Simulation summary

Ga/O-terminated diamond(111) | r²SCAN | interfacial energy: -3.83 J/m2
YGa/AlGaAs2(001) | r²SCAN | interfacial energy: -0.59 J/m2
Pt/O-terminated diamond(001) | r²SCAN | interfacial energy: 0.66 J/m2
WNi4/AlN(0001) | r²SCAN | interfacial energy: 2.64 J/m2
Li/GaN(10-10) | r²SCAN | interfacial energy: -0.13 J/m2
PdIn/CdTe(001) | r²SCAN | interfacial energy: 0.535 J/m2
Zr2Pd/CdSe(0001) | r²SCAN | interfacial energy: -0.39 J/m2
Na/N-terminated diamond(110) | r²SCAN | interfacial energy: 4.67 J/m2
ScRu/GaN(000-1) | r²SCAN | interfacial energy: 0.76 J/m2
Pd5B2 on CdTe(001) | r²SCAN | interfacial energy: 0.65 J/m2
HfC/GaSb(110) | r²SCAN | interfacial energy: 0.64 J/m2
Pt2Ge/In2AsP(001) | r²SCAN | interfacial energy: 0.13 J/m2